First-principles data

With r2SCAN+rVV10, we obtain for I$\bar{4}$2d AgAlSe$_2$ (103) deposited on I$\bar{4}$2d AgGaS$_2$ (103), fit 2 a W$_{sep}$ of 1.51 J m-2, a closest approach of atoms across the junction of 2.26 Å and an interface dipole potential step of 0.46 eV. With r2SCAN+rVV10, we obtain for P6$_3$/mmc AuSn (10$\bar{1}$1) deposited on P6$_3$mc CdS (10$\bar{1}$0) (remark: this method failed a lab check: work of separation) a W$_{sep}$ of 0.953 J m-2. With r2SCAN+rVV10, we obtain for Pnma SrHfO$_3$ (001) deposited on Fm$\bar{3}$m K$_2$Te (110) a W$_{sep}$ of 0.784 J m-2, a d$_{min}$ (film–substrate) of 2.75 Å and an interface dipole barrier of 0.481 eV. With r2SCAN+rVV10, we obtain for F$\bar{4}$3m InSb (110) deposited on C2/c SrAl$_4$O$_7$ (001) a W$_{sep}$ of 0.806 J m-2, a d$_{min}$ (film–substrate) of 2.13 Å and an interface dipole barrier of 0.258 eV. With r2SCAN+rVV10, we obtain for Fm$\bar{3}$m Co (111) deposited on I4/mmm La$_2$O$_2$Te (103) (remark: this method failed a lab check: work of separation) a W$_{sep}$ of 1.60 J m-2. With r2SCAN+rVV10, we obtain for Fm$\bar{3}$m NaCl (110) deposited on P2$_1$/c LaTaO$_4$ (100) a W$_{sep}$ of 0.832 J m-2, a d$_{min}$ (film–substrate) of 2.33 Å and an interface dipole barrier of 0.319 eV. Calculations on I4/mmm TiAl$_3$ (001) deposited on Fm$\bar{3}$m NiO (100) with r2SCAN+rVV10 (remark: this method failed a lab check: work of separation) yield a W$_{sep}$ of 2.43 J m-2. Calculations on P4$_2$/mnm ZnF$_2$ (100) deposited on P4$_2$/mnm MgF$_2$ (110), fit 4 with r2SCAN+rVV10 yield a W$_{sep}$ of 0.908 J m-2, a d$_{min}$ (film–substrate) of 1.89 Å and an interface dipole barrier of -0.564 eV. Calculations on Pnma SnS (100) deposited on F$\bar{4}$3m GaAs (110) with r2SCAN+rVV10 yield a W$_{sep}$ of 0.340 J m-2, a d$_{min}$ (film–substrate) of 3.28 Å and an interface dipole barrier of -0.327 eV. With r2SCAN+rVV10, we obtain for Sr(111) on N-ended Ti3AlN(001) (antiperovskite structure) a W$_{sep}$ of 1.37 J m-2, a contact angle θ of 0 ° and an interlayer distance at the interface of 2.53 Å. Calculations on Pnna GeAsSe (001) deposited on Ia$\bar{3}$ Y$_2$O$_3$ (110) with r2SCAN+rVV10 yield a W$_{sep}$ of 0.394 J m-2, a d$_{min}$ (film–substrate) of 2.65 Å and an interface dipole barrier of 0.574 eV. With r2SCAN+rVV10, we obtain for I4/mmm CaO$_2$ (001) deposited on F$\bar{4}$3m CdS (110) a W$_{sep}$ of 0.38 J m-2, a d$_{min}$ (film–substrate) of 2.42 Å and an interface dipole barrier of -0.49 eV. Calculations on R3c BiFeO$_3$ (11$\bar{2}$0) deposited on Pnma Sb$_2$S$_3$ (100) with r2SCAN+rVV10 yield a W$_{sep}$ of 0.537 J m-2, a d$_{min}$ (film–substrate) of 2.05 Å and an interface dipole barrier of 0.124 eV. Calculations on P4$_2$/mnm MoO$_2$ (100) deposited on I4/mcm W$_2$B (101), fit 2 with r2SCAN+rVV10 yield a W$_{sep}$ of 3.07 J m-2, a d$_{min}$ (film–substrate) of 1.87 Å and a V$_{CPD}$ of 1.74 eV. Calculations on F-43m NiMnSb(111) on P6/mmm YCu5(0001) with r2SCAN+rVV10 yield a W$_{sep}$ of 2.65 J m-2, a d$_{min}$ (film–substrate) of 2.55 Å and a V$_{CPD}$ of -0.75 eV. With r2SCAN+rVV10, we obtain for Fm-3m Rh(111) on I4/mmm MoSi2(110), fit 2 a W$_{sep}$ of 5.09 J m-2, a d$_{min}$ (film–substrate) of 2.52 Å and a V$_{CPD}$ of 1.12 eV.